HSE06+D3(BJ) gives ordered NI$_{0.25}$Br$_{0.75}$Cl (P$\bar{1}$) (remark: doubtful) a directionally averaged hole effective mass (harmonic mean) of 1.687 m₀.